{"formula": "HfS4Sb", "sg": "C2/m", "xc": "r²SCAN+rVV10", "shear modulus μ [GPa]": 22.7, "Young modulus [GPa]": 56.1, "Poisson's ratio (μ)": 0.24, "density [g/cm³]": 5.11, "bulk modulus B [GPa]": 26.2, "universal anisotropy factor A_U": 5.1}